{"compound": "Fr5Zr2Br2F11", "space_group": "C2/m, monoclinic", "method": "r2SCAN meta-GGA", "net magnetic moment [μB per formula unit]": 0.00}
{"compound": "Nd4MgIr", "space_group": "F-43m, cubic", "method": "DFT (PBEsol)", "remark": "4f moments left out", "net magnetic moment [μB/formula unit]": 0.00}
{"compound": "TiRuZnSi", "space_group": "F-43m, cubic", "method": "r2SCAN meta-GGA", "magnetic moment [μB per formula unit]": 0.00}
{"compound": "SeOBrCl3", "space_group": "P1, triclinic", "method": "optB86b-vdW", "M_tot [μB per formula unit]": 0.00}
{"compound": "CuSbS", "space_group": "Pnma", "method": "r2SCAN+rVV10", "net magnetic moment per f.u. [μB]": 0.00}
{"compound": "LiFeAlH6", "space_group": "P63, hexagonal", "method": "r2SCAN meta-GGA", "net moment per formula unit [μB]": 0.00}
{"compound": "La2MnVO6", "space_group": "R-3", "method": "DFT (PBE)", "net magnetic moment [μB/formula unit]": 6.0}
{"compound": "TlMnSeF2", "space_group": "P4/mmm", "method": "r2SCAN meta-GGA", "net moment per formula unit [μB]": 0.00}